DFT results

Sc₄O₅ (#87), (001) surface, Sc₄O₅ termination above Sc₄O₅ by r2SCAN meta-GGA => E_surf 1.10 J m-2